{"formula": "Ti2Sn", "sg": "P63/mmc", "xc": "r2SCAN", "volume of the unit cell [Å³]": 108.9, "number of formula units Z": 2}
{"formula": "NaCl-type tin monophosphide", "xc": "r2SCAN", "unit cell volume [Å³]": 171.0, "number of formula units Z": 4}
{"formula": "SbBN2", "sg": "No. 35", "xc": "rev-vdW-DF2", "cell volume (8 atoms) [Å³]": 101.7}
{"formula": "Ge4Sn2SeTe5", "sg": "P3m1", "xc": "PBEsol", "unit cell volume (Z = 1) [Å³]": 323.9}